DFT results

crystal; case; theory; refractive index at 589 nm, if that lies below the direct gap, on HSE06's bands; birefringence at 589 nm, if that lies below the direct gap, on HSE06's bands
ilmenite-type LN; wavelength: 589; HSE06 with independent particles, at 589 nm; 2.07; 0.238